First-principles data

At the DFT-r2SCAN level, TaRh (P4/mmm) shows a modulus of rigidity (G) of 88.4 GPa, a Young modulus of 238 GPa, a transverse contraction ratio of 0.35, a D_calc of 15.1 g/cm^3, an incompressibility K of 257 GPa and an elastic anisotropy index Aᵁ of 1.5.
At the DFT-r2SCAN level, Ta6W5Ir (Immm) shows a ⟨q_Bader⟩(Ta) of 0.86 e, a ⟨q_Bader⟩(W) of -0.67 e and a ⟨q_Bader⟩(Ir) of -1.83 e.
According to r2SCAN+rVV10, C30H36Cl4Mn2N6 (P-1) has a Weiss constant θ of -0.35 K.
At the r2SCAN+rVV10 level, Rb2N2Cl(10-1) surface (C2/m) shows a workfunction of 1.80 eV.
At the r2SCAN+rVV10 level, SnGe3Br8 (R-3m) shows an effective mass of conduction electrons within the a–b plane of 0.31 m0 and an electron effective mass along c of 1.9 m0.
According to DFT-r2SCAN, Zr6FeRu5 (Immm) has a Zr 4d PDOS at E_F (states/eV/Zr atom) of 0.27, a Fe 3d PDOS at E_F (states/eV/Fe atom) of 0.45 and a Ru 4d PDOS at E_F (states/eV/Ru atom) of 0.20.
According to r2SCAN+rVV10 shifted to the HSE06 gap, Sn3Se2S2 (C2/m) has a n_∞ of 3.83, an electronic contribution to the dielectric constant of 14.7, an index of refraction at 589 nm of 3.49, a long-wavelength Δn of 0.425, a birefringence Δn at 589 nm of 0.467 and a direct-transition absorption onset at α = 1 × 10⁴ cm⁻¹ of 0.71 eV.
At the HSE06 + SOC level, Ag2Ga2Te3S (C2) shows an intrinsic σ/τ along the most conductive axis at 900 K of 0.0011 ×10¹⁸ per Ω m s, an undoped conductivity-to-relaxation-time ratio in the second most conductive principal direction at 900 K of 0.00097 ×10¹⁸ per Ω m s and a σ_3/τ (undoped, 900 K) of 0.00095 ×10¹⁸ per Ω m s.